DFT results

Q: What does r²SCAN give for BaLiBS$_{3}$ (P2$_{1}$/c)?
A: The constant-volume heat capacity (Cv, 50 K) is 39.0 J/(mol K), the constant-volume heat capacity (Cv, 100 K) is 73.8 J/(mol K), the constant-volume heat capacity (Cv, 200 K) is 108.6 J/(mol K), the constant-volume heat capacity (Cv, 298 K) is 124.2 J/(mol K), the constant-volume heat capacity (Cv, 600 K) is 141.0 J/(mol K) and the constant-volume heat capacity (Cv, 1000 K) is 146.4 J/(mol K).

Q: What does r²SCAN give for Zn$_{2}$Rh$_{4}$Mg$_{2}$B (I4/mmm)?
A: The E$_{hull}$ is 74 meV/atom, the cohesive energy per atom is 4.29 eV atom⁻¹, the DOS at the Fermi level is 0.28 per eV per atom, the unenhanced Sommerfeld coefficient γ is 6.03 mJ/(mol K²) and the density is 8.14 g cm⁻³.

Q: What does r²SCAN give for Sn$_{4}$In$_{3}$AgSr$_{2}$ (P-4m2)?
A: The E$_{hull}$ is 99 meV/atom, the cohesive energy per atom is 2.98 eV atom⁻¹, the DOS at the Fermi level is 0.28 per eV per atom, the unenhanced Sommerfeld coefficient γ is 6.6 mJ/(mol K²), the density is 6.21 g cm⁻³ and the formation enthalpy with spin-orbit coupling is -0.310 eV atom⁻¹.

Q: What does r2SCAN+rVV10, harmonic give for In$_{4}$SbTe$_{3}$ (I4/mmm)?
A: The upper edge divided by lower edge of the lowest-frequency gap in the r2SCAN phonon spectrum (set to 1 without a gap) is 1, the zero-point energy (ZPE) calculated with r2SCAN is 16.1 meV/atom and the r²SCAN-calculated S$_{vib}$ at 298 K is 386.4 J/(mol K).

Q: What does r²SCAN give for InZn$_{6}$Ca$_{12}$ (Im-3)?
A: The E$_{hull}$ is 21 meV/atom, the cohesive energy per atom is 2.13 eV atom⁻¹, the DOS at the Fermi level is 0.47 per eV per atom, the unenhanced Sommerfeld coefficient γ is 21.1 mJ/(mol K²) and the density is 2.86 g cm⁻³.

Task: estimate the PBEsol+DMFT result for Ni3Si (Fm-3m).
Answer: electronic specific heat coefficient C$_{el}$/T 7.620 mJ/(mol K²)

Q: What does r2SCAN+rVV10 give for CrSeS (P6$_{3}$mc)?
A: The constant-volume heat capacity (Cv, 50 K) is 12.6 J/(mol K), the constant-volume heat capacity (Cv, 100 K) is 34.8 J/(mol K), the constant-volume heat capacity (Cv, 200 K) is 58.5 J/(mol K), the constant-volume heat capacity (Cv, 298 K) is 66.6 J/(mol K), the constant-volume heat capacity (Cv, 600 K) is 72.6 J/(mol K) and the constant-volume heat capacity (Cv, 1000 K) is 74.1 J/(mol K).

Task: estimate the r²SCAN result for BiRa$_{2}$O$_{4}$ (I4/mmm).
Answer: E$_{hull}$ 0.0 meV/atom, cohesive energy per atom 4.50 eV atom⁻¹, DOS at the Fermi level 0.11 per eV per atom, unenhanced Sommerfeld coefficient γ 1.89 mJ/(mol K²), density 8.92 g cm⁻³ and formation enthalpy with spin-orbit coupling -2.068 eV atom⁻¹

Q: What does r2SCAN+rVV10 give for Hg$_{5}$CsCl$_{11}$ (C2/m)?
A: The 50 K vibrational entropy is 187 J/(mol K), the 100 K vibrational entropy is 374 J/(mol K), the 200 K vibrational entropy is 619 J/(mol K), the 298 K vibrational entropy is 777 J/(mol K), the 600 K vibrational entropy is 1066 J/(mol K) and the 1000 K vibrational entropy is 1280 J/(mol K).

Q: What does PBEsol+DMFT give for NbGa (Cmcm) (-1% biaxial strain in the (010) plane)?
A: The electronic specific heat coefficient C$_{el}$/T is 1.284 mJ/(mol K²).

Task: estimate the r2SCAN+rVV10 result for Ba2SrBi2 (P4/mbm).
Answer: E$_{hull}$ 86 meV/atom, cohesive energy per atom 3.37 eV atom⁻¹, DOS at the Fermi level 0.08 per eV per atom, unenhanced Sommerfeld coefficient γ 0.95 mJ/(mol K²), density 6.22 g cm⁻³ and formation enthalpy with spin-orbit coupling -1.075 eV atom⁻¹

Q: What does r²SCAN give for SnSrB$_{2}$S$_{6}$ (R-3)?
A: The 50 K vibrational entropy is 37 J/(mol K), the 100 K vibrational entropy is 99 J/(mol K), the 200 K vibrational entropy is 203 J/(mol K), the 298 K vibrational entropy is 279 J/(mol K), the 600 K vibrational entropy is 433 J/(mol K) and the 1000 K vibrational entropy is 555 J/(mol K).